Simulation summary

| Compound | Space group | System | Method | Remark | Result |
|---|---|---|---|---|---|
| amorphous germanium-arsenic-tellurium (36 at.% Ge, 30 at.% As and 34 at.% Te) | - | - | r²SCAN+rVV10 | a learned potential made the glass | density 5.293 g/cm³; Young's modulus 31.675 GPa; mean coordination 3.033; mean bond length 2.586 Å; formation energy 0.079 eV/atom |
| cubic HfIrPdAl | #216 | - | r2SCAN meta-GGA | - | calculated band gap with spin-orbit coupling 0.00 eV |
| orthorhombic Sc2ZrO4F2 | #61 | - | r²SCAN+rVV10 | - | magnetic moment 0.00 μB per atom |
| Ge2TeSe | Pmc21 | - | r²SCAN + spin-orbit coupling | The undoped crystal's own electrons and holes change the coefficient by 10 μV/K or more up to 10¹⁹ per cm³ at 600 K and up to 10²⁰ at 900 K, and the second set's often at heavier doping and lower temperature too. Those values hang on the gap, and on giving electrons and holes the same relaxation time. r2SCAN usually makes a gap too narrow. HSE06 gives these bands a gap of 0.36 eV | undoped conductivity over relaxation time (c, 300 K) 0.0082 ×10¹⁸ per Ω m s; undoped conductivity over relaxation time (c, 600 K) 0.30 ×10¹⁸ per Ω m s; undoped conductivity over relaxation time (c, 900 K) 1.3 ×10¹⁸ per Ω m s |
| CuAl2-type CuIn2 | #140 | - | PET-OMat-S (machine-learned potential) | - | lowest optical phonon at the zone centre (negative if imaginary) 53.30 cm⁻¹ |
| hexagonal LiAsF6·3H2O | #186 | - | HSE06 hybrid DFT | - | calculated band gap 6.26 eV |
| tetragonal Sc3RuAg2 | #123 | - | r2SCAN meta-GGA | - | volume 18.7 Å³ per atom |
| BaCaTa2O6 | P4/mmm | neutral O vacancy (2-fold site), 30-atom cell | r2SCAN meta-GGA | - | mean outward shift of the defect site's first shell of neighbours -0.581 Å; largest shift of a host atom 0.581 Å |
| Bi2ZnB2O7 | Pba2 | - | revPBE+D3 | of the electrons alone, at long wavelengths | refractive index 2.15; birefringence 0.0772 |
| orthorhombic BaSc2S4 | #63 | at 300 K | r2SCAN meta-GGA | - | lattice thermal conductivity (a) 3.9 W/(m K); lattice thermal conductivity (b) 2.1 W/(m K); lattice thermal conductivity (c) 2.9 W/(m K) |
| Sc6IrBi2 | P-62m | - | r2SCAN meta-GGA | - | plasma frequency 1.72 eV; rms Fermi velocity 2.22 ×10⁵ m/s; resistivity times mean free path 40.1 ×10⁻¹⁶ Ω m²; lowest plasma frequency 1.21 eV; highest plasma frequency 2.44 eV; resistivity times mean free path along best axis 20.4 ×10⁻¹⁶ Ω m² |
| monoclinic MgVCl4 | #10 | - | HSE06 hybrid DFT | - | calculated band gap 4.60 eV |
| Heusler ScNi2Sn | #225 | - | r2SCAN meta-GGA | - | shear modulus 59 GPa; Young's modulus 155 GPa |
| orthorhombic ordered CdTe0.75S0.25 | #31 | - | r²SCAN+rVV10 | - | rms displacement at 298 K (S, a) 0.128 Å; rms displacement at 298 K (S, b) 0.130 Å; rms displacement at 298 K (S, c) 0.130 Å |
| orthorhombic trilithium heptaphosphide (Li3P7) | #19 | missing P atom (V_P), site 4a at 0.03 0.94 0.57 | HSE06 hybrid DFT | further charges may be stable | transition level above valence band (+1/0) 1.24 eV; transition level below conduction band (+1/0) 1.29 eV; transition level above valence band (0/-1) 1.42 eV; transition level below conduction band (0/-1) 1.12 eV; transition level above valence band (-1/-2) 1.55 eV; transition level below conduction band (-1/-2) 0.99 eV |
| rhombohedral Mg3WO6 | #148 | substitutional Cl impurity at the O site (Cl_O), site 18f at 0.02 0.2 0.4 | r²SCAN with HSE06 band edges | further charges may be stable | emission width at 300 K (hole capture at charge 0) 0.70 eV |